DFT results

## F₆LiMgMo (space group No. 163)
r2SCAN+U results
electron band mass: 46.00 m0

## Ca₂Zn₇ (space group No. 166)
DFT (r2SCAN) results
Ca 3d PDOS at EF (states/eV/Ca atom): 0.50
Zn 3d PDOS at EF (states/eV/Zn atom): 0.006

## (110) CoFeGaTa surface (space group No. 216), CoFeGaTa termination above CoFeGaTa
DFT (r2SCAN) results
E_vac − EF: 4.60 eV

## CuSiZr (space group No. 62)
DFT (r2SCAN) results
rms vibrational amplitude of zirconium along a single axis at T = 298 K: 0.062 Å
rms vibrational amplitude of copper along a single axis at T = 298 K: 0.077 Å
rms vibrational amplitude of silicon along a single axis at T = 298 K: 0.068 Å